Calculated properties

Cs3Sr2PaO6 in C2/m was studied in r2SCAN, where its energy above the convex hull equals 0.0 meV/atom, its energy of cohesion equals 5.18 eV atom⁻¹, its theoretical density equals 6.09 g/cc and its formation energy with SOC equals -2.763 eV atom⁻¹.
a film of lanthanum phosphide (100) [Fm-3m] on SrN6(001) [Fddd] was studied in r2SCAN+rVV10 with HSE06 band edges, where its band offset VBM(LaP) − VBM(SrN6) equals 3.29 eV and its band offset CBM(LaP) − CBM(SrN6) equals -1.55 eV.
Within r2SCAN + SOC, CdSnAsP in R3m, rhombohedral (remark: The undoped crystal's own electrons and holes change the coefficient by 10 μV/K or more up to 10²⁰ per cm³ at 300 K, up to 10²⁰ at 600 K and up to 10²⁰ at 900 K, and the second set's often at heavier doping and lower temperature too. Those values, of which some even have their sign reversed, hang on the overlap, and on giving electrons and holes the same relaxation time. r2SCAN can close a real gap. HSE06 gives these bands a gap of 0.05 eV) is found to have an undoped Seebeck coefficient at 300 K of -31 uV/K, an undoped Seebeck coefficient at 600 K of -36 uV/K and an undoped Seebeck coefficient at 900 K of -52 uV/K.
Within HSE06, orthorhombic lanthanum lutetium oxide is found to have an ε_∞ of 4.06, a min. optical phonon freq. (Γ point) of 75 cm-1 and a top of the phonon spectrum at Γ with the LO–TO correction applied of 632 cm-1.
Within PBEsol, a Ga3BNAs3(010) slab in Cm, monoclinic (3.7 Å film) is found to have a conduction band minimum below the vacuum level of 3.6 eV.
Within HSE06, AgNb3O8 in Ibam, orthorhombic is found to have an ε_∞ of 5.74, an optical index n of 2.40, a birefringence Δn of 0.073, an electronic zero-frequency reflectivity R(0) of 0.169 and an electronic dipole polarizability of 19.7 Å³ per formula unit.
Pb3Zn3V2TeO14 in P321 was studied in r2SCAN, where its powder SHG coefficient equals 4.00 pm/V, its maximum second-order NLO coefficient d for co-polarized fundamental and SH waves equals 5.80 pm/V and its Miller's rule coefficient Δ equals 0.124 pm/V.
Within r2SCAN+rVV10, amorphous Al64Hf36 oxide (remark: a learned potential made the glass; this method failed its lab check; its conductivities tend to be low) is found to have an Allen-Feldman thermal conductivity at 100 K of 0.373 W m-1 K-1, an Allen-Feldman thermal conductivity at 150 K of 0.575 W m-1 K-1, an Allen-Feldman thermal conductivity at 200 K of 0.740 W m-1 K-1, an Allen-Feldman thermal conductivity at 250 K of 0.866 W m-1 K-1, an Allen-Feldman thermal conductivity at 400 K of 1.08 W m-1 K-1 and an Allen-Feldman thermal conductivity at 500 K of 1.16 W m-1 K-1.
Within r2SCAN, a self-localized electron in ordered Hf0.5Zr0.5O2 in P21, monoclinic is found to have a trapping energy of 0.38 eV, a trap level below the conduction band edge of 1.13 eV, a lattice deformation energy of 0.75 eV and a hopping activation energy E_a of 0.06 eV.
BeS (beryllium sulfide) in P4/nmm, tetragonal (on the lattice of BeSe) was studied in HSE06+BSE, where its lowest direct exciton binding energy equals 0.527 eV and its refractive index at 589 nm including excitonic effects equals 2.255.
ordered Li2PtCd0.5Zn0.5 in P-4m2, tetragonal was studied in r2SCAN, where its small-sphere absorption in water over the 400–700 nm range equals 24 μm²/μm³ and its small-sphere absorption in water over the 700–1350 nm range equals 3.5 μm²/μm³.
Within r2SCAN+rVV10, InGaAlSb3 in Imm2, orthorhombic is found to have an occupation n_5s per In atom of 1.1, a DOS-weighted average of E − E_VBM over occupied In 5s states of -6.03 eV, an occupation n_5p per In atom of 1.9, an occupation n_4s per Ga atom of 1.2, a DOS-weighted average of E − E_VBM over occupied Ga 4s states of -6.88 eV and an occupation n_4p per Ga atom of 2.0.